Calculated properties

Sr2PdGa3 (space group #25)
functional: r2SCAN
ρλ along the worst axis: 18.9 ×10⁻¹⁶ Ω m²